When (SF2)(N3S3F3) in No. 1 is calculated with r2SCAN+rVV10, the magnetic moment is 0.00 μB/formula unit.